First-principles data

1. Na3PtIn3O8 [R-3m]: r2SCAN energy separation between the two highest valence bands 0.00 eV
2. (100) RbBaTaS4 surface [Pnma], Rb-terminated, with 2 S, S, Ta and BaS beneath: r²SCAN+rVV10 position of filled surface states above the valence band edge 0.41 eV, scalar surface stress ½ Tr f (positive if tensile) 0.2 N/m
3. NiMn2Se5 [Cmcm]: r²SCAN+rVV10 EFG tensor eigenvalue Vzz for Ni -4.33 ×10²¹ V/m², EFG asymmetry parameter η at the Ni site 0.49, absolute value of the nuclear quadrupole coupling constant of nickel 17.0 MHz, highest pure quadrupole resonance frequency of nickel 8.81 MHz, EFG tensor eigenvalue Vzz for Mn 1.40 ×10²¹ V/m², EFG asymmetry parameter η at the Mn site 0.32
4. ordered Sn0.375Ge0.625 [I-42m]: r2SCAN density of states N(E) averaged over approximately EF ± 0.4 eV 0.426 states/eV per atom, maximum zone-centre phonon frequency ω_max of the modelled cell 180.8 cm⁻¹
5. Zr2TaSeS4Te [Cm]: r²SCAN+D3(BJ) bulk modulus B 34 GPa
6. CaMg2Sb2 [P-3m1], at 4 GPa: PBEsol modulus of rigidity (Hill average) 31.73 GPa, VRH Young's modulus 80.63 GPa, C11 103.2 GPa, C12 43.49 GPa, C13 37.29 GPa
7. K2AgBi [Cmcm]: HSE06 with spin–orbit coupling intrinsic Seebeck coefficient at 600 K with DOS scattering -885 μV K⁻¹, intrinsic Seebeck coefficient at 900 K with DOS scattering -571 μV K⁻¹
8. CsNiRhBr6 [P312]: r²SCAN+U+rVV10 EFG tensor eigenvalue Vzz for Cs -8.36 ×10²¹ V/m², EFG asymmetry parameter η at the Cs site 0.00, absolute value of the nuclear quadrupole coupling constant of cesium 0.693 MHz, highest pure quadrupole resonance frequency of cesium 0.149 MHz, EFG tensor eigenvalue Vzz for Ni 0.50 ×10²¹ V/m², EFG asymmetry parameter η at the Ni site 0.00
9. Hf3TiP4 [P3m1]: r2SCAN Fermi-level density of states 0.30 per eV per atom
10. Ba2Pb2As2O [I4/mmm]: MS-PBEl calculated Eg 0.00 eV
11. Sr3VN3 [Cmcm]: r2SCAN avg. on-site spring constant k of Sr 100 N/m, avg. on-site spring constant k of V 457 N/m, avg. on-site spring constant k of N 166 N/m
12. Y2Pt3PdZn2 [P3m1]: r2SCAN D_calc 11.20 g cm⁻³, avg. NN distance rNN 2.697 Å, lattice parameter a 4.364 Å, c 8.993 Å, Zn-site bond length averaged over the 6 nearest neighbours 2.627 Å
13. KGdGeS4 [P21], at 600 K: r²SCAN+rVV10 median mean free path of heat carriers 8.1 nm, median vg of heat-carrying phonons 2.1 km s⁻¹, median relaxation time of heat-carrying phonons 3.6 ps
14. potassium dawsonite (KAl(CO3)(OH)2), electrons: HSE06 with spin–orbit coupling Seebeck coefficient at 600 K and a carrier concentration of 1e+18 cm⁻³ -521 μV K⁻¹, Seebeck coefficient at 600 K and a carrier concentration of 1e+19 cm⁻³ -325 μV K⁻¹, Seebeck coefficient at 600 K and a carrier concentration of 1e+20 cm⁻³ -149 μV K⁻¹, Seebeck coefficient at 600 K and a carrier concentration of 1e+21 cm⁻³ -59 μV K⁻¹
15. YIr2Si2 [P4/nmm]: r2SCAN mass of Mg taken up in step 1 relative to initial sample mass 9.2 %
16. polar orthorhombic HfO2 [Pca21], Ti replacing Hf adjacent to an O-site vacancy (Ti(Hf)–V(O)): HSE06 metastable (4-/3-) charge transition level above the VBM 5.59 eV, metastable (4-/3-) charge transition level below the CBM 0.49 eV
17. C2H5N4Cl [P21]: r²SCAN+rVV10 hull distance 339 meV/atom, cohesive energy 4.04 eV per atom, D_calc 1.55 g cm⁻³
18. MoAuAl2 [P4/mmm]: r2SCAN size of the spin moment per molybdenum atom with spin-orbit interaction included 0.63 Bohr magnetons
19. TlSrTiBr6 [Cc]: r²SCAN+U+rVV10 effective mass of electrons at an angle of 11° to [101] 5.6 m_e, electron m* (∥ b) 18 m_e, effective mass of electrons at an angle of 16° to [10−1] 20 m_e
20. AgIn3Sb2Te2 [P-4m2]: HSE06 with spin-orbit coupling HSE06+SOC band gap 0.38 eV, signed inversion gap at the HSE06 level (positive if normal, negative if inverted) 0.44 eV
21. La3SnC [Pm-3m]: r2SCAN Fermi-level density of states 0.48 per eV per atom
22. RbYZnSe3 [Cmcm]: r²SCAN+rVV10 shifted to the HSE06 gap RI (long-wavelength limit) 2.29, high-frequency dielectric constant 5.26, n at 589 nm 2.42, birefringence in the long-wavelength limit 0.119, birefringence at 589 nm 0.151, V-number 13
23. (110) Ti4PdZn surface [P4/mmm]: r2SCAN E_surf 2.10 J/m²
24. SnGeS3 [P21/c], Sn antisite on the Ge site (Sn(Ge)), in the growth that favours it most: r²SCAN+rVV10 with HSE06 band edges (remark: further charges may be stable) formation energy with the Fermi level at midgap 0.39 eV